DFT results

Formula & Space group & Functional & Remark & Result \\
\hline
La$_5$RuSn$_2$ & Pbam & r2SCAN & - & cell volume V 511.0 Å³; number of atoms in the cell 16 \\
cubic Si$_3$N$_4$ & - & GFN1-xTB (tight binding) & - & unit cell volume (Z = 8) 504.9 Å³ \\
Hf$_2$TiN$_2$ & R3m & PET-MAD-S 1.6 (machine-learned potential) & - & unit-cell volume (hexagonal axes, 15 atoms) 196.3 Å³ \\
B2 LaIn & - & PBEsol & - & unit-cell volume 59.10 Å³; number of atoms in the cell 2 \\
TiSnTaS$_6$ & P3m1 & HSE06+D3(BJ) & - & volume of the unit cell 172.9 Å³; number of atoms in the cell 9 \\
SnS$_2$ & R$\bar{3}$m & r²SCAN+D3(BJ) & - & unit cell volume (hexagonal axes, 27 atoms) 621.6 Å³ \\
Ta$_2$Hf$_3$VC$_3$ & P3m1 & r2SCAN & - & unit cell volume 130.5 Å³; number of formula units Z 1 \\
CaAg & Cmcm & r2SCAN & - & unit cell volume 214.4 Å³; number of atoms in the cell 8; volume per atom 26.80 Å³ \\
Sr$_2$Ga$_2$Al$_2$Te$_5$S$_3$ & P1 & WC & - & conventional cell volume 401.1 Å³; number of atoms in the cell 14 \\
CuNb$_2$O$_6$ & C2/m & PET-OMat-S (machine-learned potential) & not the ground state & unit cell volume 228.1 Å³; number of atoms in the cell 18; volume per atom 12.67 Å³ \\
Mg$_3$Pt$_3$ZnGe$_3$ & P3m1 & r2SCAN & - & cell volume V 174.2 Å³; number of formula units Z 1 \\
cubic Pb$_2$ScTaO$_6$ & Fm$\bar{3}$m & HSE06 & - & unit cell volume (40 atoms) 536.0 Å³ \\